DFT results

crystal	symmetry	theory	result
NiTa4Te4	#55	r2SCAN+rVV10	magnetisation μ_0M 0.021 T; spin polarization P at the Fermi energy -1 %
Ba2InSnO6	#225	r2SCAN	magnetisation μ_0M 0.079 T; spin polarization P at the Fermi energy -99 %
EuSnBr4	#166	r2SCAN+rVV10	magnetisation μ_0M 0.39 T; spin polarization P at the Fermi energy 77 %
RbLiGaF6	#74	r2SCAN	magnetisation μ_0M 0.093 T; spin polarization P at the Fermi energy -100 %
Ca6Ga2Sb	Immm	r2SCAN	magnetisation μ_0M 0.045 T; spin polarization P at the Fermi energy 12 %
Sn2WF8	C2/m	r2SCAN+U+rVV10	magnetisation μ_0M 0.13 T
V2W3Cr2	R-3m	r2SCAN	magnetisation μ_0M 0.001 T; spin polarization P at the Fermi energy -8 %
CuCoMnTe3	#11	r2SCAN+rVV10	magnetisation μ_0M 0.14 T; spin polarization P at the Fermi energy 30 %
BaAmVO4	#107	r2SCAN+U	magnetisation μ_0M 0.96 T; spin polarization P at the Fermi energy 100 %
Fe2MnGa	I4/mmm	r2SCAN	magnetisation μ_0M 2.00 T; spin polarization P at the Fermi energy -66 %
TiPd12Ag3	#123	r2SCAN	magnetisation μ_0M 0.029 T; spin polarization P at the Fermi energy -7 %
RbTi2Br6	#12	r2SCAN+U+rVV10	magnetisation μ_0M 0.12 T
Zr5Ga2Al	#140	r2SCAN	magnetisation μ_0M 0.27 T; spin polarization P at the Fermi energy -19 %
CsK2CeBr6	#14	r2SCAN+U	magnetisation μ_0M 0.028 T
MgMn5I12	#12	r2SCAN+U+rVV10	magnetisation μ_0M 0.095 T
SrLa4N5	#71	r2SCAN	magnetisation μ_0M 0.061 T; spin polarization P at the Fermi energy -85 %
NaBa2CeSe4	#10	r2SCAN+rVV10	magnetisation μ_0M 0.046 T
RaGdF5	#15	r2SCAN	magnetisation μ_0M 0.72 T
Li4Np3VSe8	#166	r2SCAN	magnetisation μ_0M 0.44 T; spin polarization P at the Fermi energy 100 %
YCo5Si3	#176	r2SCAN	magnetisation μ_0M 0.15 T; spin polarization P at the Fermi energy 4 %
Li2MnAsO6	#5	r2SCAN+U	magnetisation μ_0M 0.24 T; spin polarization P at the Fermi energy 100 %
NbV2Ir3	#123	r2SCAN	magnetisation μ_0M 0.23 T; spin polarization P at the Fermi energy 9 %
Fe4Ni15Ge	#123	r2SCAN	magnetisation μ_0M 1.19 T; spin polarization P at the Fermi energy -52 %
Cu2AsS4	I-42m	r2SCAN	magnetisation μ_0M 0.053 T; spin polarization P at the Fermi energy -30 %